Within r2SCAN, copper selenophosphate (space group I4̄2m) is found to have a unit cell volume of 327.0 Å³, a number of atoms in the cell of 16 and a volume per atom of 20.44 Å³.
Zn₅S₂Se₂Te (space group I4̄m2) was studied in Stillinger-Weber (force field), where its unit cell volume (20 atoms) equals 457.3 Å³.
Within PBE, GaScO₃ (space group R3̄c) is found to have a unit cell volume (hexagonal axes, 30 atoms) of 357.6 Å³ and a volume per atom of 11.92 Å³.
Within vdW-DF-C09, MgTiNi₄ (space group F4̄3m) is found to have a unit cell volume of 293.9 Å³, a number of atoms in the cell of 24 and a volume per atom of 12.25 Å³.
In3GaNSb3 (space group Amm2) was studied in PBEsol, where its unit cell volume (16 atoms) equals 439.4 Å³ and its volume per atom equals 27.47 Å³.
Within PBEsol, Pt₆Ga₅Sn (space group P6̄2m) is found to have a unit cell volume (12 atoms) of 206.4 Å³.
Within HSE06, Rb₂SrCdBi₂ (space group P4̄m2) is found to have a unit cell volume of 248.0 Å³ and a number of atoms in the cell of 6.
TlBaBiTeO₆ (space group P4/nmm) was studied in r²SCAN+rVV10, where its unit cell volume equals 305.0 Å³ and its number of formula units Z equals 2.